DFT results

HfSi2O6 (space group C2/c)
functional: DFT (r2SCAN)
total magnetic moment: 0.00 μB/formula unit

Ba3SrSn2RuO10 (space group Cmc21)
functional: DFT (r2SCAN)
magnetic moment: 0.00 μB/formula unit

Li5O2(O2) (space group C2/m)
functional: r2SCAN+rVV10
remark: the magnetic order is undecided
magnetic moment: 1.00 μB/formula unit

Bi12CuIn19O48 (space group P-1)
functional: HSEsol
total magnetic moment: 0.00 μB per formula unit

MnCr2Te4 (space group P-1)
functional: AM05
net magnetic moment: 0.00 μB per formula unit

Hg2CrTa2Se6 (space group C2/m)
functional: r2SCAN+rVV10
total spin moment: 2.00 μB/formula unit

LaPdSe (space group P63/mmc)
functional: DFT-PBEsol
magnetic moment: 0.00 μB per formula unit

Ba2TiMnO6 (space group P4/mmm)
functional: RPBE
remark: not the ground state
magnetic moment per formula unit: 3.08 μB

Ta2Te4O13 (space group Pc)
functional: DFT (r2SCAN)
total spin moment per formula unit: 0.00 μB

KPbVO4 (space group Ama2)
functional: DFT (r2SCAN)
magnetic moment: 0.00 μB per formula unit

LuCoP (space group Pnma)
functional: DFT (r2SCAN)
total spin moment: 0.95 μB/formula unit

GeCH6 (space group Cmc21)
functional: r2SCAN+D4
net magnetic moment per formula unit: 0.00 μB